Simulation summary

r2SCAN with spin–orbit coupling gives CrNi12Ga3 [P4/mmm] a MCA constant of -0.13 MJ/m³, an E_MAE of -0.14 meV per magnetic atom and a spin-only saturation magnetization μ₀M_s of 0.05 T. r2SCAN meta-GGA gives AuGd₂Ge [Amm2, orthorhombic] a Gd 5d projected DOS at the Fermi level (states/eV per Gd atom) of 0.81, a Gd 4f projected DOS at the Fermi level (states/eV per Gd atom) of 0.017, an Au 5d projected DOS at the Fermi level (states/eV per Au atom) of 0.10, a Ge 4s projected DOS at the Fermi level (states/eV per Ge atom) of 0.006 and a Ge 4p projected DOS at the Fermi level (states/eV per Ge atom) of 0.18. DD-RSH-CAM with spin-orbit coupling predicts that AlCdSbTe [R3m, rhombohedral] has a calculated electronic band gap of 1.72 eV. r2SCAN meta-GGA predicts that CuAu3 [I4/mmm] has a mean Bader basin volume V_Bader of Cu of 11.4 Å3 and a mean Bader basin volume V_Bader of Au of 17.7 Å3. r2SCAN meta-GGA predicts that B₂CuY₂ [Cmmm, orthorhombic] has a magnetic polarization J of 0.074 T and a P(EF) of 9 %. r2SCAN+rVV10 predicts that RbLiReBr6 [P-31c] has an effective mass of holes in the a–b plane of 5.1 mₑ and a hole effective mass along the c axis of 6.5 mₑ. r2SCAN+rVV10 gives Cd₂Cl₉Cs₃Ge [P3̄m1, trigonal] an atomic volume of 28.6 A^3/atom. r2SCAN meta-GGA gives Ba₃MgNbO₉Ta [P3m1, trigonal] (remark: signs depend on the cell's orientation) an ionic Pockels tensor component r51^ion of 1.75 pm/V, an ionic Pockels tensor component r22^ion of 1.10 pm/V, an ionic Pockels tensor component r13^ion of 0.74 pm/V and an ionic Pockels tensor component r33^ion of 0.71 pm/V. HSE06 with spin–orbit coupling gives electrons in Y3BiO7 [P-1] a thermoelectric power at 900 K and a carrier density of 1e+18 cm⁻³ of -610 μV/K, a thermoelectric power at 900 K and a carrier density of 1e+19 cm⁻³ of -412 μV/K, a thermoelectric power at 900 K and a carrier density of 1e+20 cm⁻³ of -222 μV/K and a thermoelectric power at 900 K and a carrier density of 1e+21 cm⁻³ of -68 μV/K. r2SCAN meta-GGA gives Zr2Pt2AlSb [I-42d] a Zr c-axis RMS displacement at 298 K of 0.062 angstrom, a root-mean-square displacement of zirconium perpendicular to the c axis at 298 K of 0.063 angstrom, a Pt c-axis RMS displacement at 298 K of 0.065 angstrom, a root-mean-square displacement of platinum perpendicular to the c axis at 298 K of 0.065 angstrom, an Al c-axis RMS displacement at 298 K of 0.074 angstrom and a root-mean-square displacement of aluminum perpendicular to the c axis at 298 K of 0.075 angstrom. r2SCAN+U predicts that CoEu₂O₁₄S₂Te₂ [P1̄, triclinic] has an atomic volume of 14.0 A^3/atom. SevenNet-0 (machine-learned potential) gives a Zr-on-Nb substitution (Zr_Nb) in NbO₄Sr₂ [I4/mmm, tetragonal] (1 of 5 replaced) a ΔE_sub of -1.98 eV. HSE06 hybrid DFT gives alpha-B₄Na₂O₇ a ΔEf of -2.46 eV per atom. As measured, it has a formation enthalpy of -3291 kJ/mol (triclinic, 298 K). r2SCAN+rVV10 predicts that Pbam Y4C5(010) on Fm-3m BaO(100), fit 2 has a shortest distance across the interface of 2.11 angstrom and an interface dipole potential of 1.28 eV. r2SCAN meta-GGA predicts that Fe3Ni [I4/mmm] has a real part ε1 of the complex permittivity for 633 nm light of -6.8 and an imaginary relative permittivity (2nk) at 633 nm of 23. r2SCAN meta-GGA predicts that Ti2Ni5Ir [Pbam] has a net spin moment of 0.05 Bohr magnetons per atom. HSE06 hybrid DFT gives a Ge-on-Cu substitution (Ge_Cu) in CuPt₇ [Fm3̄m, cubic] (1 of 4 replaced) an electronic density of states near the Fermi level (within about 0.4 eV) of 0.841 states/eV per atom. r2SCAN with spin–orbit coupling predicts that rock-salt BiY (remark: The undoped crystal's own electrons and holes change the coefficient by 10 μV/K or more up to 10²¹ per cm³ at 300 K, up to 10²¹ at 600 K and up to 10²¹ at 900 K, and the second set's often at heavier doping and lower temperature too. Those values, of which some even have their sign reversed, hang on the overlap, and on giving electrons and holes the same relaxation time. r2SCAN can close a real gap. HSE06 gives these bands no gap) has a σ/τ at zero doping and T = 300 K of 130 ×10¹⁸ per Ω m s, a σ/τ at zero doping and T = 600 K of 130 ×10¹⁸ per Ω m s and a σ/τ at zero doping and T = 900 K of 130 ×10¹⁸ per Ω m s. HSE06 hybrid DFT gives Mo on Ga's site in β-Ga2O3 [C2/m] (site 4i at 0.09 0 0.29) (remark: further charges may be stable) a charge-state transition level (2+/3+) referenced to the VBM of 1.72 eV, a charge-state transition level (2+/3+) under the CBM of 2.49 eV, a charge-state transition level (1+/2+) referenced to the VBM of 2.65 eV and a charge-state transition level (1+/2+) under the CBM of 1.56 eV. r2SCAN meta-GGA predicts that Co₃GeTa₂ [P6₃/mmc, hexagonal] has an occupation n_4p per Ge atom of 3.2 and a mean energy of the filled germanium 4p states measured from the Fermi level of -4.67 eV. HSE06 hybrid DFT predicts that an ultrathin sheet of CuFeO [P4/nmm, tetragonal] (number of layers: 1) (remark: not the ground state) has a net spin moment of 1.39 Bohr magnetons per atom. r2SCAN meta-GGA gives CsHoS₄Si [P2₁2₁2₁, orthorhombic] an index of refraction for a-polarized light of 2.160, a nb of 2.120 and a nc of 1.953. r2SCAN+rVV10 predicts that F in an interstitial position (Fᵢ) in ordered Cd₀.₂₅Zn₀.₇₅Te [P4̄3m, cubic] has a ΔV_rel(F_i) of 1.8 Å3 and a difference in total cell magnetic moment (with minus without one interstitial F atom) of 0.00 μ_B. r2SCAN meta-GGA gives AlSi₃Sr₄ [Pmm2, orthorhombic] an interband ε2 averaged over 800–2500 nm of 9.2. r2SCAN meta-GGA gives ordered Ba₀.₅Sr₁.₅Ge [Pmc2₁, orthorhombic] (at T = 300 K) a phonon frequency below which 50% of the heat is carried for a grain size of 100 nm of 39 cm⁻¹ and a phonon frequency below which 90% of the heat is carried for a grain size of 100 nm of 112 cm⁻¹. r2SCAN meta-GGA predicts that C₂N₂TaTi₃ [R3̄m, rhombohedral] has a DOS at EF with SOC of 0.35 per eV per atom and an E_coh with spin-orbit coupling of 7.19 eV per atom. HSE06 hybrid DFT gives F₆HfKTl [P3̄1c, trigonal] a calculated minimum direct band gap of 6.04 eV, a calculated band gap with SOC of 5.83 eV and a calculated smallest direct gap including spin–orbit coupling (SOC) of 5.83 eV. r2SCAN+rVV10 predicts that Pm-3m ScAl3(110) on Fm-3m HfO2(110) (remark: this method failed a lab check: work of separation) has a work of separation (WoS) of 1.60 J/m2. PET-OMat-S (machine-learned potential) predicts that Ag₂Cu₄Ni [R3m, rhombohedral] has a softest optical mode frequency at q = 0 (negative if unstable) of 38.19 cm⁻¹. r2SCAN meta-GGA gives Ga₅MnSc₃ [Amm2, orthorhombic] a ⟨q_Bader⟩(Sc) of 1.48 e, a ⟨q_Bader⟩(Mn) of 0.06 e and a ⟨q_Bader⟩(Ga) of -0.90 e. r2SCAN meta-GGA gives CaAgAlF6 [P-31c] a mean Bader basin volume V_Bader of Ag of 20.6 Å3, a mean Bader basin volume V_Bader of Ca of 12.4 Å3, a mean Bader basin volume V_Bader of Al of 3.0 Å3 and a mean Bader basin volume V_Bader of F of 14.8 Å3. r2SCAN+rVV10 gives C₈H₉NO [P1̄, triclinic] an electron effective mass for density of states calculations of 2.4 mₑ, a 300 K effective density of conduction-band states NC of 9.5e+19 cm⁻³, an energy of the next conduction band above the lowest one of 0.24 eV, a hole mass of 9.1 mₑ, a mh* (DOS) of 13 mₑ and a 300 K effective density of valence-band states NV of 1.2e+21 cm⁻³.